r2SCAN+rVV10 gives TcGa2Sn intermetallic (space group P21/c) a volume of the conventional unit cell (16 atoms) of 312.2 Å³ and a volume per atom of 19.51 Å³.
r²SCAN gives MnPt4Ni5 intermetallic (space group P4/m) a volume of the conventional unit cell (Z = 1) of 129.4 Å³.